crystal & space group & theory & remark & result \\
\hline
PtIrW2 & P4/mmm, #123 & PET-MAD-S 1.6 (machine-learned potential) & without LO-TO splitting & highest Γ-point phonon frequency 188 cm^-1 \\
SnInSe2 & R-3m, #166 & r2SCAN+rVV10 & - & average Bader volume per In atom 21.2 Å3; average Bader volume per Sn atom 23.1 Å3; average Bader volume per Se atom 29.3 Å3 \\
MnMoTa2 & Fm-3m, #225 & DFT-r2SCAN & - & shear modulus G 89.8 GPa; elastic modulus 238 GPa; Poisson's ratio ν 0.32; D_calc 13.7 g/cc; B 223 GPa; Ranganathan–Ostoja-Starzewski anisotropy index 0.64 \\
RhNi2Sc8 & C2/m, #12 & DFT-r2SCAN & - & real part of the relative permittivity at 633 nm 2.0; imaginary part of the dielectric function at 633 nm 16 \\
GaFeRh2 & P4/mmm, #123 & DFT-r2SCAN & - & plasma frequency 2.60 eV; rms band velocity at the Fermi level 3.36 ×10⁵ m/s; electrical resistivity times electron MFP 27.4 ×10⁻¹⁶ Ω m²; lowest free-carrier plasma energy 2.28 eV; Drude plasma energy (maximum over directions) 2.74 eV; product of bulk resistivity and mean free path (ρ0λ) along the optimal axis 25.7 ×10⁻¹⁶ Ω m² \\
ZnCuY2 & Fm-3m, #225 & DFT-r2SCAN & - & L* 72; CIELAB red-green coordinate a* 0.00; b* 7; metric chroma C*ab 7 \\
Sr3Se2I2 & C2/m & DFT-HSE06 & - & calculated Eg 3.62 eV \\
NaTiSe2 & R-3m & DFT-HSE06 & - & calculated lowest direct bandgap 1.98 eV \\